DFT results

## In2Al4P3Sb3 (space group #156)
DFT (r2SCAN) results
formation energy from the elements: -0.3 eV/atom

## CdTe (space group P42/mnm)
r²SCAN+rVV10 results
formation energy from the elements: -0.5 eV/atom
lab value: CdTe (F-43m): formation enthalpy -102 kJ/mol (293 K)

## Li2EuPb (space group #225)
DFT (r2SCAN) results
formation energy from the elements: -0.5 eV/atom

## Ba4CaTa3O12 (space group #229)
DFT (PBEsol) results
formation energy from the elements: -3.1 eV/atom

## Y5In2Sn (space group #140)
DFT (r2SCAN) results
formation energy from the elements: -0.6 eV/atom

## MgTa (space group Pmma)
DFT (r2SCAN) results
formation energy from the elements: 0.1 eV/atom

## Au6LiAgZn4 (space group #139)
DFT (PBEsol) results
formation energy from the elements: -0.3 eV/atom

## C16H32Cl2Ga2N2O2 (space group #2)
r²SCAN+rVV10 results
formation energy from the elements: -0.3 eV/atom

## YLu3Co4C4 (space group #121)
hybrid DFT (HSE06) results
remark: doubtful
formation energy from the elements: -0.4 eV/atom

## LaEu2Rh (space group #63)
DFT (r2SCAN) results
formation energy from the elements: -0.4 eV/atom

## SrPdBN (space group P4/nmm)
DFT (r2SCAN) results
formation energy from the elements: -1.0 eV/atom

## BaMg2In3 (space group P63/mmc)
DFT (r2SCAN) results
formation energy from the elements: -0.3 eV/atom

## water (space group #36)
r²SCAN+rVV10 results
formation energy from the elements: -1.1 eV/atom
lab value: H2O (ice, P63/mmc): formation enthalpy -292.05 kJ/mol (298 K)

## Y3Ni4Al2 (space group #12)
DFT (r2SCAN) results
formation energy from the elements: -0.5 eV/atom

## CdIn4P4Se (space group #82)
r²SCAN+rVV10 results
formation energy from the elements: -0.4 eV/atom

## BaCaMg (space group Imma)
MS-PBEl results
remark: doubtful: it includes the strain energy of another functional's geometry
formation energy from the elements: 0.0 eV/atom

## SrCeTi2O6 (space group #121)
r²SCAN+U results
formation energy from the elements: -3.5 eV/atom

## MoCoNi2 (space group #123)
PET-OMat-S (machine-learned potential) results
formation energy from the elements: 0.0 eV/atom

## cobalt monosilicide (space group #194)
DFT (r2SCAN) results
formation energy from the elements: -0.2 eV/atom
lab value: CoSi (P213): formation enthalpy -100 kJ/mol (298 K)

## aluminum monoselenide (space group #160)
r²SCAN+D4 results
formation energy from the elements: -0.8 eV/atom

## Ag2Te2Se (space group #12)
AM05 results
remark: doubtful: it includes the strain energy of another functional's geometry
formation energy from the elements: 0.0 eV/atom

## ZrPd5In (space group #123)
rSCAN results
remark: doubtful: it includes the strain energy of another functional's geometry
formation energy from the elements: -0.7 eV/atom

## LaSc2Rh9 (space group #12)
vdW-DF3-opt2 results
remark: doubtful: it includes the strain energy of another functional's geometry
formation energy from the elements: -0.5 eV/atom

## PbOsF7 (space group #2)
r²SCAN+rVV10 results
formation energy from the elements: -2.3 eV/atom

## RbInF4·2H2O (space group #15)
DFT (r2SCAN) results
formation energy from the elements: -2.0 eV/atom

## Rb2NpO4 (space group #139)
r²SCAN+rVV10 results
formation energy from the elements: -2.7 eV/atom

## AuSbTe4 (space group P-3m1)
r²SCAN+D4 results
formation energy from the elements: -0.1 eV/atom

## SnP2S6 (space group #146)
r²SCAN+rVV10 results
formation energy from the elements: -0.4 eV/atom

## LaMn3AlN4 (space group I41/a)
DFT (r2SCAN) results
formation energy from the elements: -1.0 eV/atom

## RbNa2BiI6 (space group #146)
r²SCAN+rVV10 results
formation energy from the elements: -1.1 eV/atom

## InAlSe2 (space group #12)
r²SCAN+rVV10 results
formation energy from the elements: -0.8 eV/atom

## Y4PdS2 (space group Cmcm)
DFT (r2SCAN) results
formation energy from the elements: -1.6 eV/atom